Calculated properties

At the r²SCAN level, the Co-Mn-Sn compound Co2MnSn [P4/mmm, No. 123] shows a site moments (Co) of 1.03 μB, a site moments (Mn) of 3.43 μB and a site moments (Sn) of -0.07 μB. In experiments on Co2MnSn (L2_1, Fm-3m), the ordered moment is 0.75 μB (for Co) and the ordered moment is 3.6 μB (for Mn).